At the DFT (PBEsol) level, NiPt2Co2 (Imm2) (remark: another spin order may be lower) shows a magnetic moment of 4.89 μB/formula unit.